First-principles data

Crystal, Symmetry, Method, Polar well depth ΔE per atom (upper bound) [meV/atom], Energy difference ΔE (non-polar reference minus polar structure) [meV/atom]
Ag2TeO5, Cc, DFT-r2SCAN, 29.8, 29.8